Simulation summary

SevenNet-0 (machine-learned potential) predicts that rhombohedral Cd5STe4 in R3m, No. 160 has a unit cell volume (hexagonal axes) of 1030 Å³ and a number of formula units Z of 3.
DFT-PBEsol predicts that Al5P2AsSb2 in R3m has a unit cell volume (hexagonal axes, 30 atoms) of 726.1 Å³.
DFT (r2SCAN) gives monoclinic NaLi2TaO4 (sodium lithium tantalum oxide) in C2/m, No. 12 a unit cell volume of 329.6 Å³ and a number of formula units Z of 4.
PET-OMat-S (machine-learned potential) predicts that hexagonal WSi2 in P6222 has a unit cell volume of 122.6 Å³ and a number of formula units Z of 3.
rVV10 gives rhombohedral In2Ge3S3Te3 in R3m, No. 160 a unit cell volume (hexagonal axes) of 876.1 Å³, a number of atoms in the cell of 33 and a volume per atom of 26.55 Å³.
DFT-PBE predicts that tetragonal indium in I4/mmm, No. 139 has a unit cell volume (2 atoms) of 55.03 Å³.
DFT-PBEsol predicts that tetragonal intermetallic MgNb2Ir3 in P4/mmm, No. 123 has a unit cell volume of 92.41 Å³ and a number of atoms in the cell of 6.
DFT (r2SCAN) predicts that MnPdTe4 in C2/m has a unit cell volume of 314.2 Å³ and a number of atoms in the cell of 12.
DFT (r2SCAN) gives NbRuSi in P4/nmm a unit cell volume of 91.23 Å³, a number of formula units Z of 2 and a volume per atom of 15.20 Å³.
DFT (r2SCAN) predicts that tetragonal ZnNi2O4 (zinc nickel oxide) in I41/amd, No. 141 has a unit cell volume (Z = 4) of 274.1 Å³.
r2SCAN+rVV10 gives K2TlGaCl4 in P2/m a unit cell volume (8 atoms) of 240.6 Å³.
DFT (r2SCAN) predicts that tetragonal TcSn15Ge32Si16 in P-4, No. 81 has a unit cell volume (Z = 1) of 1565 Å³.
MACE-MPA-0+D3(BJ) (machine-learned potential) predicts that rhombohedral KScSe2 (potassium scandium selenide) in R3m, No. 160 has a unit cell volume (hexagonal axes, Z = 3) of 306.9 Å³.
EAM (force field) predicts that fcc gold has a unit cell volume of 67.92 Å³ and a number of atoms in the cell of 4.
DFT (r2SCAN) predicts that chalcopyrite silver indium telluride has a unit cell volume of 545.0 Å³ and a number of atoms in the cell of 16.
DFT (LDA) predicts that L21 NbNi2Ga has a unit cell volume of 200.8 Å³ and a number of atoms in the cell of 16.
WC predicts that tetragonal Mg2SSe in P-4m2, No. 115 has a unit cell volume of 97.18 Å³, a number of atoms in the cell of 4 and a volume per atom of 24.29 Å³.
DFT (r2SCAN) gives monoclinic Er2Te4O11 in C2/c, No. 15 a unit cell volume of 969.7 Å³ and a number of formula units Z of 4.
r2SCAN+U gives monoclinic Cu3CrF12 (copper chromium fluoride) in P21/c, No. 14 a unit cell volume of 363.8 Å³, a number of atoms in the cell of 32 and a volume per atom of 11.37 Å³.
DFT (r2SCAN) predicts that rhombohedral Ca2Cd2ZnO5 (calcium cadmium zinc oxide) in R-3m, No. 166 has a unit cell volume (hexagonal axes) of 376.5 Å³ and a number of formula units Z of 3.
DFT-PBEsol gives tetragonal Cu3Mg2CdAs4 (copper magnesium cadmium arsenide) in P-42m, No. 111 a unit cell volume of 199.0 Å³ and a number of atoms in the cell of 10.
DFT (r2SCAN) predicts that Y3Sc6Tl2PbC3 in P4/mmm has a unit cell volume of 306.8 Å³ and a number of formula units Z of 1.
DFT (r2SCAN) predicts that maricite-type AgMgVO4 has a unit cell volume of 335.2 Å³, a number of atoms in the cell of 28 and a volume per atom of 11.97 Å³.
PET-OMat-S (machine-learned potential) gives cubic BeSc3PS4 in P-43m, No. 215 a unit cell volume (9 atoms) of 179.1 Å³.
DFT (r2SCAN) gives hexagonal intermetallic Sc2Co3Ga in P63/mmc, No. 194 a unit cell volume of 174.2 Å³ and a number of formula units Z of 2.
BLYP predicts that orthorhombic gadolinium aluminate has a unit cell volume (20 atoms) of 219.0 Å³.
DFT (r2SCAN) gives tetragonal intermetallic LaHfPd2 in P4/mmm, No. 123 a unit cell volume of 84.72 Å³ and a number of atoms in the cell of 4.
r2SCAN+U gives orthorhombic cesium molybdate a unit cell volume (Z = 4) of 651.0 Å³.
DFT (r2SCAN) gives orthorhombic MgZrAlB6 (magnesium zirconium aluminum boride) in Pbam, No. 55 a unit cell volume of 337.3 Å³ and a number of atoms in the cell of 36.
DFT (r2SCAN) gives triclinic CaGa2WTe6 (calcium gallium tungsten telluride) in P-1, No. 2 a unit cell volume (Z = 4) of 1319 Å³.
r2SCAN+rVV10 predicts that As4SeS in P-3m1 has a unit cell volume of 261.2 Å³ and a number of formula units Z of 2.
hybrid DFT (HSE06) predicts that langasite-type STGS has a unit cell volume (Z = 1) of 305.0 Å³ and a volume per atom of 13.26 Å³.